| compound | space group | system | method | remark | result | experiment |
|---|---|---|---|---|---|---|
| Li<sub>2</sub>SnO<sub>6</sub>H<sub>6</sub> | P2<sub>1</sub>/c | T = 300 K | r2SCAN meta-GGA | - | lattice thermal conductivity κ<sub>L</sub> in the a direction 5.6 W m-1 K-1; κ<sub>L</sub> along b 4.3 W m-1 K-1; phonon thermal conductivity parallel to c 4.1 W m-1 K-1 | - |
| γ2-Al<sub>8</sub>Mn<sub>5</sub> | R3m | T = 600 K | r2SCAN meta-GGA | metallic, and in good metals electrons carry most of the heat; the lattice part leaves out scattering by electrons, so may be too high | lattice contribution to the thermal conductivity 1.5 W m-1 K-1; k<sub>L</sub> (no isotope scattering) 1.5 W m-1 K-1; lattice thermal conductivity at a grain size of 100 nm 1.4 W m-1 K-1; phonon thermal diffusivity 0.55 mm²/s; ρc_v 2.78 MJ/(m³ K); heat-capacity-weighted phonon–phonon linewidth in per cent of frequency 4.2 | - |
| Ag2InAlO4 | P-3m1 | at 600 K | r2SCAN meta-GGA | - | lattice contribution to the thermal conductivity 6.8 W m-1 K-1; k<sub>L</sub> (no isotope scattering) 6.9 W m-1 K-1; lattice thermal conductivity at a grain size of 100 nm 5.3 W m-1 K-1; phonon thermal diffusivity 2.3 mm²/s; ρc_v 3.03 MJ/(m³ K); heat-capacity-weighted phonon–phonon linewidth in per cent of frequency 5.0 | - |
| Ba<sub>2</sub>ZnScB<sub>3</sub>O<sub>9</sub> | P-1 | T = 300 K | r2SCAN meta-GGA | - | lattice thermal conductivity κ<sub>L</sub> in the a direction 2.1 W m-1 K-1; κ<sub>L</sub> along b 2.4 W m-1 K-1; phonon thermal conductivity parallel to c 2.5 W m-1 K-1 | - |
| marcasite-type OsSb<sub>2</sub> | - | T = 300 K | r2SCAN meta-GGA | - | lattice contribution to the thermal conductivity 25 W m-1 K-1; k<sub>L</sub> (no isotope scattering) 26 W m-1 K-1; lattice thermal conductivity at a grain size of 100 nm 14 W m-1 K-1; phonon thermal diffusivity 14 mm²/s; ρc_v 1.82 MJ/(m³ K); heat-capacity-weighted phonon–phonon linewidth in per cent of frequency 0.25 | - |
| V3Se4 | C2/m | at 300 K | r2SCAN meta-GGA | - | lattice contribution to the thermal conductivity 7.5 W m-1 K-1; k<sub>L</sub> (no isotope scattering) 7.7 W m-1 K-1; lattice thermal conductivity at a grain size of 100 nm 5.0 W m-1 K-1; phonon thermal diffusivity 3.7 mm²/s; ρc_v 2.00 MJ/(m³ K); heat-capacity-weighted phonon–phonon linewidth in per cent of frequency 0.83 | - |
| ZnCu<sub>2</sub>SiTe<sub>3</sub>S | Cm | T = 600 K | r2SCAN meta-GGA | - | lattice thermal conductivity κ<sub>L</sub> in the a direction 2.7 W m-1 K-1; κ<sub>L</sub> along b 2.9 W m-1 K-1; phonon thermal conductivity parallel to c 2.7 W m-1 K-1 | - |
| ordered BeTe<sub>0.5</sub>S<sub>0.5</sub> | I-42d | T = 300 K | r2SCAN meta-GGA | - | lattice contribution to the thermal conductivity 32 W m-1 K-1; k<sub>L</sub> (no isotope scattering) 37 W m-1 K-1; lattice thermal conductivity at a grain size of 100 nm 10 W m-1 K-1; phonon thermal diffusivity 18 mm²/s; ρc_v 1.80 MJ/(m³ K); heat-capacity-weighted phonon–phonon linewidth in per cent of frequency 0.42 | - |
| CdBeO2 | Pna21 | at 600 K | r2SCAN meta-GGA | - | lattice thermal conductivity κ<sub>L</sub> in the a direction 3.3 W m-1 K-1; κ<sub>L</sub> along b 4.2 W m-1 K-1; phonon thermal conductivity parallel to c 4.1 W m-1 K-1 | - |
| TaOBr<sub>2</sub>Cl | C2/m | T = 300 K | r2SCAN+rVV10 | - | lattice contribution to the thermal conductivity 2.8 W m-1 K-1; k<sub>L</sub> (no isotope scattering) 2.8 W m-1 K-1; lattice thermal conductivity at a grain size of 100 nm 2.4 W m-1 K-1; phonon thermal diffusivity 1.8 mm²/s; ρc_v 1.51 MJ/(m³ K); heat-capacity-weighted phonon–phonon linewidth in per cent of frequency 2.7 | - |
| ordered W<sub>0.75</sub>Mo<sub>0.25</sub>Te<sub>1.5</sub>Se<sub>0.5</sub> | P-6m2 | T = 600 K | r2SCAN+rVV10 | - | lattice thermal conductivity κ<sub>L</sub> in the a direction 15 W m-1 K-1; κ<sub>L</sub> along b 15 W m-1 K-1; phonon thermal conductivity parallel to c 0.55 W m-1 K-1 | - |
| CrNaSeS | R3m | T = 300 K | r2SCAN meta-GGA | - | lattice contribution to the thermal conductivity 6.6 W m-1 K-1; k<sub>L</sub> (no isotope scattering) 6.8 W m-1 K-1; lattice thermal conductivity at a grain size of 100 nm 5.1 W m-1 K-1; phonon thermal diffusivity 3.3 mm²/s; ρc_v 1.99 MJ/(m³ K); heat-capacity-weighted phonon–phonon linewidth in per cent of frequency 1.2 | - |
| BaLiP | P6<sub>3</sub>/mmc | T = 600 K | r2SCAN+rVV10 | - | lattice thermal conductivity κ<sub>L</sub> in the a direction 1.7 W m-1 K-1; κ<sub>L</sub> along b 1.7 W m-1 K-1; phonon thermal conductivity parallel to c 1.5 W m-1 K-1 | - |
| GaAgTe<sub>2</sub> | I-42d | T = 300 K | r2SCAN+rVV10 | - | lattice thermal conductivity κ<sub>L</sub> in the a direction 1.6 W m-1 K-1; κ<sub>L</sub> along b 1.6 W m-1 K-1; phonon thermal conductivity parallel to c 1.5 W m-1 K-1 | thermal conductivity = 1 W/(m K) (chalcopyrite, 300 K) |
| VCoO<sub>3</sub> | P-1 | T = 600 K | r2SCAN+U | - | lattice contribution to the thermal conductivity 4.7 W m-1 K-1; k<sub>L</sub> (no isotope scattering) 4.7 W m-1 K-1; lattice thermal conductivity at a grain size of 100 nm 3.7 W m-1 K-1; phonon thermal diffusivity 1.2 mm²/s; ρc_v 3.81 MJ/(m³ K); heat-capacity-weighted phonon–phonon linewidth in per cent of frequency 4.7 | - |
| Tl<sub>3</sub>PS<sub>4</sub> | Pnma | T = 300 K | r2SCAN+rVV10 | - | lattice thermal conductivity κ<sub>L</sub> in the a direction 0.32 W m-1 K-1; κ<sub>L</sub> along b 0.30 W m-1 K-1; phonon thermal conductivity parallel to c 0.29 W m-1 K-1 | - |
| Ho2CuGe4O12 | P-1, #2 | calculated at 300 K | r2SCAN meta-GGA | - | lattice contribution to the thermal conductivity 4.0 W m-1 K-1; k<sub>L</sub> (no isotope scattering) 4.0 W m-1 K-1; lattice thermal conductivity at a grain size of 100 nm 2.9 W m-1 K-1; phonon thermal diffusivity 1.7 mm²/s; ρc_v 2.34 MJ/(m³ K); heat-capacity-weighted phonon–phonon linewidth in per cent of frequency 2.0 | - |
| Th<sub>3</sub>N<sub>4</sub> | R-3m | T = 300 K | r2SCAN meta-GGA | - | lattice thermal conductivity κ<sub>L</sub> in the a direction 5.9 W m-1 K-1; κ<sub>L</sub> along b 5.9 W m-1 K-1; phonon thermal conductivity parallel to c 4.5 W m-1 K-1 | - |
| MnCoTeO<sub>6</sub> | P4<sub>2</sub>nm | T = 300 K | r2SCAN+U | - | lattice contribution to the thermal conductivity 24 W m-1 K-1; k<sub>L</sub> (no isotope scattering) 24 W m-1 K-1; lattice thermal conductivity at a grain size of 100 nm 12 W m-1 K-1; phonon thermal diffusivity 8.2 mm²/s; ρc_v 2.90 MJ/(m³ K); heat-capacity-weighted phonon–phonon linewidth in per cent of frequency 0.80 | - |
| LaNiTeO6 | C2, #5 | calculated at 600 K | r2SCAN+U | - | lattice thermal conductivity κ<sub>L</sub> in the a direction 3.3 W m-1 K-1; κ<sub>L</sub> along b 3.3 W m-1 K-1; phonon thermal conductivity parallel to c 3.1 W m-1 K-1 | - |
| Sr3ScP3 | Pnma | at 600 K | r2SCAN+rVV10 | - | lattice thermal conductivity κ<sub>L</sub> in the a direction 0.84 W m-1 K-1; κ<sub>L</sub> along b 1.7 W m-1 K-1; phonon thermal conductivity parallel to c 1.1 W m-1 K-1 | - |
| BaSr2Fe2O6 | I4/mmm | at 300 K | r2SCAN+U | - | lattice thermal conductivity κ<sub>L</sub> in the a direction 4.5 W m-1 K-1; κ<sub>L</sub> along b 4.5 W m-1 K-1; phonon thermal conductivity parallel to c 3.9 W m-1 K-1 | - |
| In<sub>3</sub>BiNa<sub>4</sub>S<sub>8</sub> | R-3m | T = 300 K | r2SCAN meta-GGA | - | lattice thermal conductivity κ<sub>L</sub> in the a direction 1.9 W m-1 K-1; κ<sub>L</sub> along b 1.9 W m-1 K-1; phonon thermal conductivity parallel to c 1.1 W m-1 K-1 | - |